compound & functional & bulk modulus [GPa] \\
\hline
O1-lithium titanium disulfide & r2SCAN & 59 \\